Within LDA, orthorhombic indium monosulfide is found to have a cell volume V of 176.8 Å³ and a number of formula units Z of 4. tetragonal GeMgSe4Zn (space group I-4) was studied in GGA-PBEsol, where its cell volume V (Z = 2) equals 355.5 Å³. Zr3Ti3Sn2 (space group Pm) was studied in PET-OMAD-S (machine-learned potential), where its cell volume V equals 156.9 Å³, its number of atoms in the cell equals 8 and its volume per atom equals 19.61 Å³. cubic PbTiO3 (space group Pm-3m) was studied in GGA-PBEsol, where its cell volume V (5 atoms) equals 60.22 Å³. Within r²SCAN, Y3Mg2CrS8 (space group R-3m) is found to have a cell volume V (hexagonal axes) of 975.2 Å³ and a number of atoms in the cell of 42. rhombohedral Mg3S2Se2Zn (space group R3m) was studied in GGA-PBEsol, where its cell volume V (hexagonal axes) equals 560.9 Å³, its number of formula units Z equals 3 and its volume per atom equals 23.37 Å³. trigonal AcClN2Sr2 (space group P-3m1) was studied in r²SCAN, where its cell volume V (Z = 1) equals 134.8 Å³. Within MACE-MPA-0+D3(BJ) (machine-learned potential), trigonal indium gallium sulfide (InGaS2) (space group P3m1) is found to have a cell volume V of 193.7 Å³ and a number of formula units Z of 2. trigonal Ga2Se3TeTl2 (space group P3m1) was studied in PBE+D3(BJ), where its cell volume V (8 atoms) equals 228.2 Å³. tetragonal lutetium iron phosphide (LuFe2P2) (space group I4/mmm) was studied in r²SCAN, where its cell volume V equals 131.4 Å³, its number of formula units Z equals 2 and its volume per atom equals 13.14 Å³. 2H-copper aluminum oxide (space group P63/mmc) was studied in MACE-MPA-0+D3(BJ) (machine-learned potential), where its cell volume V equals 80.53 Å³ and its number of formula units Z equals 2. orthorhombic hafnium nickel silicide (Hf3Ni4Si4) (space group Immm) was studied in GGA-PBE, where its cell volume V equals 311.3 Å³, its number of formula units Z equals 2 and its volume per atom equals 14.15 Å³. Within MS-B86bl, orthorhombic intermetallic MoTaW4 (space group Cmmm) is found to have a cell volume V of 192.1 Å³, a number of formula units Z of 2 and a volume per atom of 16.01 Å³. Within GGA-PBE, rhombohedral tantalum vanadium molybdenum carbide (TaVMoC2) (space group R3m) is found to have a cell volume V (hexagonal axes, 15 atoms) of 173.6 Å³. Within GGA-PBEsol, rhombohedral YOF (space group R-3m) is found to have a cell volume V (hexagonal axes, 18 atoms) of 232.2 Å³. Within r²SCAN, orthorhombic Ag2BaS4Si (space group I222) is found to have a cell volume V (16 atoms) of 370.9 Å³. rhombohedral sodium hafnium iodide (Na2HfI6) (space group R-3) was studied in r2SCAN+rVV10, where its cell volume V (hexagonal axes, Z = 3) equals 1011 Å³ and its volume per atom equals 37.44 Å³. Within r²SCAN, hexagonal intermetallic LaGdCd6 (space group P-6m2) is found to have a cell volume V of 198.6 Å³ and a number of formula units Z of 1. Zn(OH)2 (space group P212121) was studied in r²SCAN, where its cell volume V (Z = 4) equals 209.4 Å³ and its volume per atom equals 10.47 Å³. Within GGA-PBEsol, Ti3Nb2Pd (space group P4/mmm) is found to have a cell volume V (6 atoms) of 97.41 Å³ and a volume per atom of 16.24 Å³. Within r2SCAN+rVV10, triclinic In2S2Se2Zn (space group P1) is found to have a cell volume V of 176.5 Å³, a number of atoms in the cell of 7 and a volume per atom of 25.21 Å³. Within r2SCAN+rVV10, monoclinic Ca2S5Sb2 (space group P21/c) is found to have a cell volume V (Z = 4) of 904.0 Å³. rhombohedral potassium scandium tin sulfide (K3Sc3SnS8) (space group R-3m) was studied in r²SCAN, where its cell volume V (hexagonal axes) equals 1102 Å³, its number of formula units Z equals 3 and its volume per atom equals 24.48 Å³. triclinic AsTe3Tl3 (space group P1) was studied in r2SCAN+rVV10, where its cell volume V equals 237.1 Å³, its number of atoms in the cell equals 7 and its volume per atom equals 33.87 Å³.